{"compound": "Rh2SiSb", "space_group": "P21/m", "method": "DFT (PBEsol)", "volume of the unit cell [Å³]": 128.9, "number of formula units Z": 2, "volume per atom [Å³]": 16.11}
{"compound": "rock salt silver monochloride", "method": "vdW-DF-cx", "unit cell volume [Å³]": 164.6, "number of atoms in the cell": 8}
{"compound": "Zn4SeTe3", "space_group": "P3m1", "method": "DFT (PBEsol)", "unit-cell volume [Å³]": 212.1, "number of formula units Z": 1}
{"compound": "SnVW2S8", "space_group": "Imm2", "method": "rVV10", "cell volume (24 atoms) [Å³]": 471.7}
{"compound": "CsCl-type AgMg", "method": "DFT (PBEsol)", "volume of the conventional unit cell [Å³]": 35.35, "number of formula units Z": 1}
{"compound": "CsCl-type RuTi", "method": "PET-MAD-S 1.6 (machine-learned potential)", "unit cell volume [Å³]": 29.03, "number of formula units Z": 1}
{"compound": "ZnNa2", "space_group": "I4/mcm", "method": "SevenNet-0 (machine-learned potential)", "cell volume [Å³]": 322.3, "number of atoms in the cell": 12}
{"compound": "AlNi4Hf2Mg", "space_group": "P-31m", "method": "PET-OMat-S (machine-learned potential)", "conventional cell volume (24 atoms) [Å³]": 355.5}
{"compound": "CdTe (cadmium(II) telluride)", "space_group": "P6_3mc", "method": "Stillinger-Weber (force field)", "volume of the unit cell (16 atoms) [Å³]": 543.7}
{"compound": "TiKCl3", "space_group": "P6_3/mmc", "method": "PET-OMat-S (machine-learned potential)", "volume of the unit cell (10 atoms) [Å³]": 254.5, "volume per atom [Å³]": 25.45}
{"compound": "Ga3Mn4Ge", "space_group": "P4/mmm", "method": "r2SCAN meta-GGA", "volume of the conventional unit cell (Z = 1) [Å³]": 113.5}
{"compound": "Al2SeS", "space_group": "P3m1", "method": "r²SCAN+D3(BJ)", "cell volume [Å³]": 371.7, "number of formula units Z": 4, "volume per atom [Å³]": 23.23}
{"compound": "IrRuMo4WTa", "space_group": "Pmm2", "method": "MACE-MPA-0 (machine-learned potential)", "unit cell volume [Å³]": 124.4, "number of formula units Z": 1}
{"compound": "NaCuS", "space_group": "P4/nmm", "method": "r2SCAN meta-GGA", "unit cell volume (Z = 2) [Å³]": 100.2, "volume per atom [Å³]": 16.70}
{"compound": "Pd2V", "space_group": "Immm", "method": "PET-OMAD-S (machine-learned potential)", "cell volume [Å³]": 83.05, "number of formula units Z": 2, "volume per atom [Å³]": 13.84}
{"compound": "WNb5Li6OF35", "space_group": "P1", "method": "optB86b-vdW", "unit-cell volume (Z = 1) [Å³]": 587.5}